Calculated properties

Calculations on RhTh₂Br₂ in R-3m with HSE06+D3 yield a unit cell volume (hexagonal axes, 15 atoms) of 430.9 Å³.

Calculations on NiHfWO₆ in P4₂nm with r2SCAN+U yield a unit-cell volume of 205.9 Å³ and a number of atoms in the cell of 18.

With DFT-r2SCAN, we obtain for FeSbTe in P21/c a volume of the conventional unit cell of 256.2 Å³, a number of formula units Z of 4 and a volume per atom of 21.35 Å³.

With DFT-HSE06, we obtain for PtCu₄ in I4/m a cell volume V (10 atoms) of 126.9 Å³ and a volume per atom of 12.69 Å³.

Calculations on Mn₃PtO₈ in R-3m with r2SCAN+U+rVV10 yield a volume of the conventional unit cell (hexagonal axes) of 389.9 Å³ and a number of formula units Z of 3.

Calculations on Cs2NaGaI4 in P2/m with DFT-r2SCAN yield a unit cell volume of 365.9 Å³, a number of formula units Z of 1 and a volume per atom of 45.73 Å³.

With DFT-r2SCAN, we obtain for La₂CuPtO₆ in P2₁/m a cell volume V (Z = 4) of 502.8 Å³.

With DFT-PBEsol, we obtain for CuAg5As2S8 in C2 a cell volume V of 675.1 Å³ and a number of atoms in the cell of 32.

With DFT-PBEsol, we obtain for SrMnZnSb in P4/nmm (remark: not the ground state) a unit-cell volume (8 atoms) of 188.1 Å³ and a volume per atom of 23.52 Å³.

Calculations on BaInNb₂N₅ in Pnma with DFT-r2SCAN yield a cell volume (36 atoms) of 583.9 Å³.

With DFT-PBEsol, we obtain for In₂BPSb₂ in Imm2 a unit cell volume (12 atoms) of 302.9 Å³.

With DFT-r2SCAN, we obtain for YBe13 in Fm-3c a volume of the conventional unit cell (Z = 8) of 1058 Å³.

With DFT-PBEsol, we obtain for MgCN₂ in P6₃/mmc a unit cell volume (8 atoms) of 86.82 Å³.

With DFT-r2SCAN, we obtain for Ca₃Pt₂ in R-3 a unit-cell volume (hexagonal axes, 45 atoms) of 1125 Å³ and a volume per atom of 25.00 Å³.

With DFT-PBEsol, we obtain for Ti₃Cd₂B₄ in P-3m1 a unit-cell volume of 107.6 Å³, a number of atoms in the cell of 9 and a volume per atom of 11.96 Å³.

Calculations on L12 NbZn₃ with DFT-r2SCAN yield a conventional cell volume of 59.80 Å³ and a number of atoms in the cell of 4.

With r2SCAN+rVV10, we obtain for Zn₂GaSe₃I in P1 a cell volume V of 357.4 Å³, a number of formula units Z of 2 and a volume per atom of 25.53 Å³.

With PBE+D3(BJ), we obtain for MgSnO₂ in P4mm a cell volume V (4 atoms) of 68.35 Å³.

Calculations on YBiSe₃ in Pnma with DFT-PBE yield a unit cell volume (Z = 4) of 541.0 Å³ and a volume per atom of 27.05 Å³.

With DFT-PBE, we obtain for CsTl₂VS₄ in I-42m a unit-cell volume (Z = 2) of 501.6 Å³ and a volume per atom of 31.35 Å³.

Calculations on CaLaCrMoO6 in Pc with DFT-HSE06 yield a volume of the unit cell (Z = 2) of 236.6 Å³.

Calculations on Ta3NiO8 in Cm with r2SCAN+rVV10 yield a unit-cell volume of 309.1 Å³ and a number of atoms in the cell of 24.

Calculations on ReGaGe in I4mm with r2SCAN+rVV10 yield a conventional cell volume (6 atoms) of 85.74 Å³.

Calculations on rubidium-intercalated graphite (RbC₈) with RPBE yield a conventional cell volume of 1029 Å³, a number of atoms in the cell of 72 and a volume per atom of 14.29 Å³.

With DFT-r2SCAN, we obtain for CoPtO₄ in P2/m a volume of the conventional unit cell (6 atoms) of 57.84 Å³.

Calculations on SnSb3 in R-3m with SevenNet-l3i5 (machine-learned potential) yield a volume of the unit cell (hexagonal axes) of 761.5 Å³ and a number of formula units Z of 6.

With PET-OMAD-S (machine-learned potential), we obtain for Sr2MgAlIn2 in Cm a unit-cell volume (Z = 2) of 335.2 Å³.

With DFT (LDA), we obtain for SrZn₂GaGe in I4mm a cell volume of 187.5 Å³, a number of atoms in the cell of 10 and a volume per atom of 18.75 Å³.

With DFT-r2SCAN, we obtain for Mg₃Sc₄O₆N₂ in I4/mmm a unit cell volume (30 atoms) of 328.5 Å³.

Calculations on ScZrRuAl in P4mm with DFT-r2SCAN yield a cell volume V of 72.12 Å³ and a number of atoms in the cell of 4.

Calculations on Cu₃O₂(SeO₄) in Cmcm with r2SCAN+U yield a unit cell volume of 510.8 Å³ and a number of atoms in the cell of 40.

With DFT-PBEsol, we obtain for Ga₃P₂Sb in P3m1 a unit cell volume (Z = 1) of 136.7 Å³ and a volume per atom of 22.79 Å³.